Computed values

With DFT-r2SCAN, we obtain for Ta6CrRu5 (space group Cmmm, orthorhombic) a magnetization M of 0.1 μB per atom.